{"compound": "Ni2CoSe4", "space_group": "C2/m", "method": "r²SCAN", "net magnetic moment per formula unit [μB]": 0.00}
{"compound": "orthorhombic Y2Te5", "space_group": "Cmcm, no. 63", "method": "PBEsol", "net magnetic moment [μB per formula unit]": 0.00}